Simulation summary

[r²SCAN] CoSn6Sb in #12: principal component of the electric field gradient at the cobalt site = -1.88 ×10²¹ V/m², quadrupole asymmetry parameter for cobalt = 0.98, magnitude of CQ(Co) = 19.1 MHz, max. NQR freq. (Co) = 3.67 MHz, principal component of the electric field gradient at the antimony site = 9.36 ×10²¹ V/m², quadrupole asymmetry parameter for antimony = 0.70
[r²SCAN] Mg2Ag5Al in #55: principal component of the electric field gradient at the magnesium site = -0.16 ×10²¹ V/m², quadrupole asymmetry parameter for magnesium = 0.59, magnitude of CQ(Mg) = 0.766 MHz, max. NQR freq. (Mg) = 0.217 MHz, principal component of the electric field gradient at the aluminum site = -0.79 ×10²¹ V/m², quadrupole asymmetry parameter for aluminum = 0.90
[r²SCAN] Zr2O in #136: principal component of the electric field gradient at the zirconium site = -0.48 ×10²¹ V/m², quadrupole asymmetry parameter for zirconium = 0.24, magnitude of CQ(Zr) = 2.03 MHz, max. NQR freq. (Zr) = 0.602 MHz, principal component of the electric field gradient at the oxygen site = 2.11 ×10²¹ V/m², quadrupole asymmetry parameter for oxygen = 0.33
[r²SCAN] Ca7Al3N2 in #65: principal component of the electric field gradient at the nitrogen site = 0.80 ×10²¹ V/m², quadrupole asymmetry parameter for nitrogen = 0.67, magnitude of CQ(N) = 0.395 MHz, max. NQR freq. (N) = 0.363 MHz
[r²SCAN] ordered Ge0.5Si0.5 in #187: principal component of the electric field gradient at the germanium site = 3.32 ×10²¹ V/m², quadrupole asymmetry parameter for germanium = 0.00, magnitude of CQ(Ge) = 15.8 MHz, max. NQR freq. (Ge) = 2.63 MHz, principal component of the electric field gradient at the silicon site = -0.47 ×10²¹ V/m², quadrupole asymmetry parameter for silicon = 0.00
[r²SCAN] YRu2Ga2C in P4/mmm: principal component of the electric field gradient at the yttrium site = -1.79 ×10²¹ V/m², quadrupole asymmetry parameter for yttrium = 0.00, principal component of the electric field gradient at the ruthenium site = 2.91 ×10²¹ V/m², quadrupole asymmetry parameter for ruthenium = 0.87, magnitude of CQ(Ru) = 32.3 MHz, max. NQR freq. (Ru) = 8.75 MHz
[r²SCAN] Cu3Te2S in Cmcm: principal component of the electric field gradient at the tellurium site = 53.7 ×10²¹ V/m², quadrupole asymmetry parameter for tellurium = 0.18, principal component of the electric field gradient at the sulfur site = -1.39 ×10²¹ V/m², quadrupole asymmetry parameter for sulfur = 0.67, magnitude of CQ(S) = 2.33 MHz, max. NQR freq. (S) = 1.25 MHz
[r²SCAN+rVV10] Ba2Sr2Bi2O in #139: principal component of the electric field gradient at the barium site = -0.098 ×10²¹ V/m², quadrupole asymmetry parameter for barium = 0.00, magnitude of CQ(Ba) = 0.559 MHz, max. NQR freq. (Ba) = 0.279 MHz, principal component of the electric field gradient at the strontium site = -9.24 ×10²¹ V/m², quadrupole asymmetry parameter for strontium = 0.12
[r²SCAN] BaCuAl2 in #166: principal component of the electric field gradient at the barium site = -9.00 ×10²¹ V/m², quadrupole asymmetry parameter for barium = 0.00, magnitude of CQ(Ba) = 51.3 MHz, max. NQR freq. (Ba) = 25.7 MHz, principal component of the electric field gradient at the copper site = 1.73 ×10²¹ V/m², quadrupole asymmetry parameter for copper = 0.00
[r²SCAN] ZrNb3Zn8 in #156: principal component of the electric field gradient at the zirconium site = -1.63 ×10²¹ V/m², quadrupole asymmetry parameter for zirconium = 0.00, magnitude of CQ(Zr) = 6.93 MHz, max. NQR freq. (Zr) = 2.08 MHz
[r²SCAN] RaPtPoO6 in #149: principal component of the electric field gradient at the radium site = -38.3 ×10²¹ V/m², quadrupole asymmetry parameter for radium = 0.00, principal component of the electric field gradient at the polonium site = 19.7 ×10²¹ V/m², quadrupole asymmetry parameter for polonium = 0.00, principal component of the electric field gradient at the oxygen site = -13.3 ×10²¹ V/m², quadrupole asymmetry parameter for oxygen = 0.59
[r²SCAN+rVV10] Y6Sb5Te in C2/m: principal component of the electric field gradient at the tellurium site = -0.42 ×10²¹ V/m², quadrupole asymmetry parameter for tellurium = 0.70
[r²SCAN] FeNi4Rh4 in #139: principal component of the electric field gradient at the rhodium site = -1.65 ×10²¹ V/m², quadrupole asymmetry parameter for rhodium = 0.62
[r²SCAN] Pd8In2As in #71: principal component of the electric field gradient at the indium site = -5.19 ×10²¹ V/m², quadrupole asymmetry parameter for indium = 0.15, magnitude of CQ(In) = 97.0 MHz, max. NQR freq. (In) = 16.1 MHz, principal component of the electric field gradient at the arsenic site = 11.6 ×10²¹ V/m², quadrupole asymmetry parameter for arsenic = 0.52
[r²SCAN] LaAgSn in P63mc: principal component of the electric field gradient at the lanthanum site = -0.34 ×10²¹ V/m², quadrupole asymmetry parameter for lanthanum = 0.00, magnitude of CQ(La) = 1.70 MHz, max. NQR freq. (La) = 0.365 MHz, principal component of the electric field gradient at the silver site = 7.34 ×10²¹ V/m², quadrupole asymmetry parameter for silver = 0.00
[r²SCAN] YNiGa in #62: principal component of the electric field gradient at the gallium site = 5.62 ×10²¹ V/m², quadrupole asymmetry parameter for gallium = 0.09, magnitude of CQ(Ga) = 23.2 MHz, max. NQR freq. (Ga) = 11.6 MHz